formula, symmetry, theory, BSE-calculated cross-section σ at the first peak of the carbon K-edge NEXAFS spectrum [Mb]
GeCOF6, P1, the Bethe-Salpeter equation for an X-ray absorption spectrum (on r²SCAN's bands), 9.40